[r²SCAN+rVV10 with HSE06 band edges] galena (PbS) (Fm-3m, #225), Ru at an interstitial site (Ru_i), optimal growth conditions for forming the defect (remark: further charges may be stable): formation energy with Fermi level at valence band top (charge +4) = 2.35 eV, formation energy with Fermi level at valence band top (charge +3) = 2.14 eV, formation energy with Fermi level at valence band top (charge +2) = 2.38 eV, formation energy with Fermi level at valence band top (charge +1) = 2.83 eV
[r²SCAN+rVV10] P3221 SiO2(01-11) on Fm-3m Xe(110): shortest distance across = 3.35 Å
[r²SCAN+rVV10] orthorhombic Sb4 Sc5 Se1 (Immm, #71): shear modulus = 46 GPa, Young's modulus = 114 GPa
[r²SCAN with HSE06 band edges] hexagonal O1 Zn1 (P63mc, #186), F replacing O (F_O), site at 0 0 0.13, multiplicity 2, Wyckoff letter a: transition level above valence band (+1/0) = 2.41 eV, transition level below conduction band (+1/0) = 0.03 eV
[r2SCAN] tetragonal Ca2 Ga7 In1 (P-4m2, #115): reflectance (450 nm) = 66 %, reflectance (550 nm) = 61 %, reflectance (633 nm) = 60 %, reflectance (650 nm) = 60 %
[r²SCAN+U shifted to the HSE06 gap] orthorhombic O5 Sc2 V1 (Pna21, #33): refractive index at long wavelengths = 2.19, electronic permittivity = 4.81, refractive index at 589 nm = 2.31, birefringence at long wavelengths = 0.217, birefringence at 589 nm = 0.340, onset of direct absorption at 1 per μm = 2.57 eV
[r²SCAN with HSE06's opening] amorphous-SiO2/mostly crystalline HfO2 interface with an oxide layer of Ca and Na in a 75:25 ratio (remark: a learned potential made the glass): calculated slab gap = 4.722 eV
[r²SCAN+U+rVV10] monoclinic Ni2 O7 Se2 (Cm, #8): mean Bader basin volume (Ni) = 9.2 Å³, mean Bader basin volume (Se) = 13.4 Å³, mean Bader basin volume (O) = 16.3 Å³
[r²SCAN+rVV10 with HSE06 band edges] monoclinic Bi1 Ca2 F1 (P21/c, #14), missing Bi atom (v_Bi): unpaired electrons (charge +2) = 1, unpaired electrons (charge +1) = 0.00, unpaired electrons (charge 0) = 1
[r²SCAN+rVV10] 2D heterostructure CaI2/MoSTe: binding energy = 11.3 meV/Å², spacing = 3.93 Å, interface dipole = -0.0536 eV
[Boltzmann equation in r²SCAN] zinc-blende BP, temperature: 300: mean lattice thermal conductivity in r2SCAN at 300 K = 469.4 W/(m K), lattice thermal conductivity in its worst direction at 300 K by the Boltzmann equation in r2SCAN = 469.38 W/(m K), ratio of the best direction's lattice thermal conductivity to the worst's at 300 K by the Boltzmann equation in r2SCAN = 1.00, mean width of the phonons, as a share of their frequency, at 300 K by the Boltzmann equation in r2SCAN = 0.15 %, share of the lattice thermal conductivity that is tunnelling between modes at 300 K by the Boltzmann equation in r2SCAN = 0.11 % [observed: thermal conductivity = 540 W/(m K)]
[r2SCAN] hexagonal Co12 P7 (P-6, #174) (remark: metallic, and in good metals electrons carry most of the heat): bulk over shear modulus = 2.33, longitudinal sound speed = 6.64 km/s, transverse sound speed = 3.47 km/s, mean sound speed = 3.88 km/s, Debye temperature = 526 K, minimum lattice thermal conductivity = 1.6 W/(m K)
[r²SCAN + SOC] tetragonal La2 O5 Pd2 (P42/m, #84), electron transport: Seebeck coefficient at 300 K (doping 1e+18 per cm³) = -538 μV/K, Seebeck coefficient at 300 K (doping 1e+19 per cm³) = -341 μV/K, Seebeck coefficient at 300 K (doping 1e+20 per cm³) = -161 μV/K, Seebeck coefficient at 300 K (doping 1e+21 per cm³) = -59 μV/K
[SevenNet-0 (machine-learned potential)] tetragonal Ba1 Ge1 Mg4 Si2 (P4/mmm, #123): lowest optical phonon at the zone centre (negative if imaginary) = 54.06 cm⁻¹
[r²SCAN+rVV10] P213 CoSi(100) on P4/nmm LaSF(001) (remark: this method failed a lab check: work of separation): work of separation = 1.13 J/m²
[r²SCAN+rVV10] Ca4Se3S (P2/c): electron density of states mass = 1.0 m_e, effective density of conduction states at 300 K = 2.6e+19 per cm³, distance to the next conduction band = 0.00 eV, hole mass = 0.79 m_e, hole density of states mass = 1.2 m_e, effective density of valence states at 300 K = 3.1e+19 per cm³
[r2SCAN] tetragonal In5 La4 Sc1 (P4/mmm, #123): energy of formation = -0.61 eV per atom
[r²SCAN shifted to the HSE06 gap + SOC] rhombohedral K1 Lu1 Po2 (R-3m, #166): refractive index at 589 nm (across c) = 4.21, refractive index at 589 nm (along c) = 3.31
[a fit to the RPA's screening (on r²SCAN's bands)] tetragonal Li6 O4 Zn1 (P42/nmc, #137): inverse range of the screening = 1.35 Å⁻¹
[PBEsol] orthorhombic Ca2 Cu1 O3 (Immm, #71): density of states within about 0.4 eV of the Fermi level = 0.135 states/eV per atom
[HSE06] triclinic Ge1 N2 O1 Si1 (P1, #1), +1.5% (001) biaxial strain: volume = 12.5 Å³ per atom
[r2SCAN] MgTa3Ru4 (Pmmm) (remark: the magnetic order is undecided): net moment = 0.01 μB per atom
[r2SCAN] orthorhombic Eu3 P4 Pd4 (Pmmm, #47): plasma frequency = 2.80 eV, rms Fermi velocity = 2.83 ×10⁵ m/s, resistivity times mean free path = 22.0 ×10⁻¹⁶ Ω m², lowest plasma frequency = 2.35 eV, highest plasma frequency = 3.26 eV, resistivity times mean free path along best axis = 17.0 ×10⁻¹⁶ Ω m²
[r²SCAN+rVV10] orthorhombic Ba3 Bi3 In1 (Cmce, #64): field gradient Vzz (In) = -3.96 ×10²¹ V/m², field gradient's asymmetry (In) = 0.50, quadrupole coupling size (In) = 73.8 MHz, highest NQR line (In) = 12.1 MHz
[r2SCAN] K3ScV2O8 (P-3m1): static permittivity = 12.5
[r²SCAN shifted to the HSE06 gap] cubic F6 La1 Rh1 (Fm-3m, #225): refractive index at long wavelengths = 1.49, electronic permittivity = 2.23, refractive index at 589 nm = 1.51, Abbe number = 52, onset of direct absorption at 1 per μm = 6.50 eV, calculated onset above band gap = 2.12 eV
[r²SCAN+D3(BJ)] RbTe (Pbam) (remark: without LO-TO splitting): top optical phonon = 166 cm⁻¹
[r²SCAN+rVV10] Rb3SeI (Pnma): energy of formation = -1.41 eV per atom
[HSE06+SOC] rhombohedral K1 Pr1 Te2 (R-3m, #166): net moment = 0.48 μB per atom
[r2SCAN] Ca3AgGa3Sn2 (P-62m): mean Bader basin volume (Ca) = 14.6 Å³, mean Bader basin volume (Ag) = 25.4 Å³, mean Bader basin volume (Ga) = 23.3 Å³, mean Bader basin volume (Sn) = 36.0 Å³
[r²SCAN+rVV10] YAlSe3 (R3m): volume = 26.4 Å³ per atom
[HSE06] monoclinic Ca2 F8 V1 (C2/m, #12): calculated band gap = 3.66 eV